{"formula": "VRu3Te6", "sg": "R-3, rhombohedral", "xc": "PET-OMat-S (machine-learned potential)", "remark": "doubtful: the cell and its end members may not have kept one structure", "mixing energy relative to Ru2Te3 and V2Te3 in the R-3 structure [meV per atom]": -47.66}